Computed values

When InAu$_2$Sb (indium gold antimonide) [No. 1] is calculated with DFT-PBEsol, the unit cell volume is 85.47 Å³ and the number of atoms in the cell is 4.